DFT results

Q: What does r2SCAN+U give for NiSeO4 (nickel(II) selenate) (Cmcm)?
A: The highest mode slope is 2.8 cm-1/GPa, the highest mode Gruneisen parameter is 0.23, the least Gruneisen parameter of modes from 50 cm-1 is 0.16 and the bulk modulus is 78 GPa.